First-principles data

At the r2SCAN level, CoCu5 (Pm) (remark: another spin order may be lower) shows a magnetic moment per formula unit of 1.77 μB.
At the r2SCAN level, LaB2O4Cl (P-1) shows a magnetic moment per formula unit of 0.00 μB.
At the r2SCAN+SOC level, β-NiMn shows a magnetic moment per formula unit of 4.76 μB.
According to r2SCAN, antiperovskite Mn3GaC (remark: other calculations of this phase find no net moment) has a magnetic moment per formula unit of 8.52 μB.
At the HSE06 level, InVS2Se2 (P3m1) (remark: another spin order may be lower) shows a magnetic moment per formula unit of 0.66 μB.
At the r2SCAN level, Nb5Ge2Sb (I4/mcm) shows a magnetic moment per formula unit of 0.00 μB.
According to r2SCAN+rVV10, K2Si2O5·10H2O (C2) has a magnetic moment per formula unit of 0.00 μB.
At the r2SCAN level, RbAg2Au3 (P6/mmm) shows a magnetic moment per formula unit of 0.00 μB.
According to r2SCAN, HfCoPdIn (P4/nmm) (remark: doubtful; another spin order may be lower) has a magnetic moment per formula unit of 1.45 μB.
According to PBEsol, CuZrF6 (R-3) (remark: another spin order may be lower) has a magnetic moment per formula unit of 1.00 μB.
At the r2SCAN+rVV10 level, Nb3V3S8 (Pmm2) shows a magnetic moment per formula unit of 0.00 μB.
At the r2SCAN level, ε-VO(PO4) (Cc) shows a magnetic moment per formula unit of 0.00 μB.
According to r2SCANh, Na4RuIr3Si4 (P-42m) has a magnetic moment per formula unit of 0.00 μB.
According to r2SCAN+rVV10, Mg3O2Se (P63/mcm) has a magnetic moment per formula unit of 0.00 μB.
According to r2SCAN, Ti3FeCo2 (P-3m1) has a magnetic moment per formula unit of 1.82 μB.
At the HSE06 level, VPd6Au2 (C2/m) (remark: doubtful: the run may have ended in a false, metastable or unconverged electronic or spin state; another spin order may be lower) shows a magnetic moment per formula unit of 2.02 μB.
According to r2SCAN, CoIr (Pmma) has a magnetic moment per formula unit of 0.00 μB.
According to PBEsol+SOC, Ni2CoAl4 (P4/mmm) has a magnetic moment per formula unit of 0.62 μB.
According to r2SCAN+U, MnO (I4cm) has a magnetic moment per formula unit of 0.00 μB.
At the LDA level, Cr2Ag2SbS6 (C2/m) (remark: other calculations of this phase find no net moment) shows a magnetic moment per formula unit of 5.00 μB.
According to PBE, CaCdFe4O8 (R3m) (remark: another spin order may be lower) has a magnetic moment per formula unit of 8.00 μB.
At the optPBE-vdW level, RuNO2F6 (Cmmm) (remark: other calculations of this phase find no net moment) shows a magnetic moment per formula unit of 3.0 μB.
According to r2SCAN, LaAsO4 (I41/amd) has a magnetic moment per formula unit of 0.00 μB.
According to r2SCAN, BaTiMnBi2O (Pmmm) (remark: doubtful; another spin order may be lower) has a magnetic moment per formula unit of 3.14 μB.